compound & space group & functional & result \\
\hline
Li₂NiPdCd₂In₂ & P4̄m2, tetragonal & r²SCAN & unscreened Drude plasma energy 7.13 eV; lowest unscreened intraband plasma energy over electric-field directions 6.72 eV; lowest plasmon excitation energy 11.41 eV; plasmonic figure of merit −ε′/ε″ at 633 nm 0.40; absorptance averaged over the solar spectrum in the opaque limit 30 %; VLT (10 nm film) 33 % \\
Ca₂YSe₃ & Immm, orthorhombic & r2SCAN+rVV10 & unscreened Drude plasma energy 3.81 eV; lowest unscreened intraband plasma energy over electric-field directions 3.45 eV; lowest plasmon excitation energy 1.73 eV; width of the transparent region above the plasmon frequency 1.61 eV; absorptance averaged over the solar spectrum in the opaque limit 62 %; VLT (10 nm film) 93 % \\
Ca2Pd3Bi2 & C2/m & r²SCAN & unscreened Drude plasma energy 3.79 eV; lowest unscreened intraband plasma energy over electric-field directions 2.61 eV; lowest plasmon excitation energy 11.78 eV; plasmonic figure of merit −ε′/ε″ at 633 nm 0.02; absorptance averaged over the solar spectrum in the opaque limit 47 %; VLT (10 nm film) 35 % \\
La₂Pt₆AlB & I4mm, tetragonal & r²SCAN & unscreened Drude plasma energy 3.48 eV; lowest plasmon excitation energy 12.28 eV; plasmonic figure of merit −ε′/ε″ at 633 nm 0.21; absorptance averaged over the solar spectrum in the opaque limit 41 %; VLT (10 nm film) 21 %; width of the hyperbolic region 0.00 eV \\
Sc₃IrGa₃Sn₂ & P6̄2m, hexagonal & r²SCAN & unscreened Drude plasma energy 2.96 eV; lowest unscreened intraband plasma energy over electric-field directions 2.90 eV; lowest plasmon excitation energy 14.98 eV; absorptance averaged over the solar spectrum in the opaque limit 50 %; VLT (10 nm film) 20 %; width of the hyperbolic region 0.00 eV \\
Ti₂Co₂Ir₂ZnIn & P4̄m2, tetragonal & r²SCAN & unscreened Drude plasma energy 3.67 eV; lowest unscreened intraband plasma energy over electric-field directions 3.53 eV; lowest plasmon excitation energy 14.81 eV; absorptance averaged over the solar spectrum in the opaque limit 48 %; VLT (10 nm film) 17 %; width of the hyperbolic region 0.00 eV \\
Na₂In₃Ge & Cm, monoclinic & r²SCAN & unscreened Drude plasma energy 3.72 eV; lowest unscreened intraband plasma energy over electric-field directions 3.15 eV; lowest plasmon excitation energy 11.36 eV; absorptance averaged over the solar spectrum in the opaque limit 47 %; VLT (10 nm film) 17 %; width of the hyperbolic region 0.00 eV \\
Ti₃Zn & Pm3̄m, cubic & r²SCAN & unscreened Drude plasma energy 2.63 eV; lowest plasmon excitation energy 15.73 eV; plasmonic figure of merit −ε′/ε″ at 633 nm 0.25; absorptance averaged over the solar spectrum in the opaque limit 40 %; VLT (10 nm film) 26 %; avg. Im ε_inter for λ from 800 to 2500 nm 47 \\
Cr₂AlC & R3m, rhombohedral & r²SCAN & unscreened Drude plasma energy 2.85 eV; lowest plasmon excitation energy 14.41 eV; absorptance averaged over the solar spectrum in the opaque limit 49 %; VLT (10 nm film) 25 %; avg. Im ε_inter for λ from 800 to 2500 nm 24 \\
Ca2Ni5C3 & P4/mbm & r²SCAN & unscreened Drude plasma energy 3.04 eV; lowest unscreened intraband plasma energy over electric-field directions 2.97 eV; lowest plasmon excitation energy 12.18 eV; plasmonic figure of merit −ε′/ε″ at 633 nm 0.42; absorptance averaged over the solar spectrum in the opaque limit 46 %; VLT (10 nm film) 38 % \\
La₈IrSe₄S₃ & R3̄m, rhombohedral & r2SCAN+rVV10 & unscreened Drude plasma energy 1.85 eV; lowest unscreened intraband plasma energy over electric-field directions 1.79 eV; lowest plasmon excitation energy 11.48 eV; absorptance averaged over the solar spectrum in the opaque limit 56 %; VLT (10 nm film) 70 %; width of the hyperbolic region 0.00 eV \\
Sc₄GePSe₂ & P2/m, monoclinic & r²SCAN & unscreened Drude plasma energy 3.69 eV; lowest unscreened intraband plasma energy over electric-field directions 3.45 eV; lowest plasmon excitation energy 17.74 eV; absorptance averaged over the solar spectrum in the opaque limit 60 %; VLT (10 nm film) 39 %; width of the hyperbolic region 0.00 eV \\